At the DFT (r2SCAN) level, Sc₃C₂S₂ (C2/m, no. 12) shows a conventional cell volume (14 atoms) of 212.8 Å³. According to DFT (r2SCAN), Ti₃Sb (I4/mcm, no. 140) has a cell volume (Z = 8) of 582.1 Å³. According to DFT (r2SCAN), MgSr₂Ba₆ (Cm, no. 8) has a cell volume (18 atoms) of 1024 Å³. According to PET-OMat-S (machine-learned potential), Hf₃Ge₂ (P4/mbm, no. 127) has a conventional cell volume of 189.6 Å³, a number of formula units Z of 2 and a volume per atom of 18.96 Å³. At the SevenNet-l3i5 (machine-learned potential) level, PdTe₂ (C2/m, no. 12) shows a unit cell volume (6 atoms) of 151.7 Å³. According to rev-vdW-DF2, AlBP2 (P3m1) has a volume of the unit cell of 121.2 Å³ and a number of formula units Z of 2. At the hybrid DFT (HSE06) level, Li3PSe4 (I-42m) shows a unit cell volume (16 atoms) of 367.2 Å³. According to r²SCAN+U+rVV10, K2NiI2Br2 (Fmmm) has a unit cell volume of 999.9 Å³, a number of formula units Z of 4 and a volume per atom of 35.71 Å³. At the DFT-PBEsol level, BiAgBa (P4/nmm, no. 129) shows a cell volume V of 190.1 Å³ and a number of formula units Z of 2. According to DFT (r2SCAN), MnC₆H₂O₄N₂·2H₂O (P1̄, no. 2) has a volume of the conventional unit cell of 211.9 Å³, a number of formula units Z of 1 and a volume per atom of 10.09 Å³. At the DFT-PBE level, BaMg2 (P63/mmc) shows a volume of the unit cell of 405.6 Å³ and a number of formula units Z of 4. According to PET-OMat-S (machine-learned potential), Ga₄NiPd₂Ca (R3̄m, no. 166) has a unit cell volume (hexagonal axes) of 419.2 Å³, a number of formula units Z of 3 and a volume per atom of 17.47 Å³.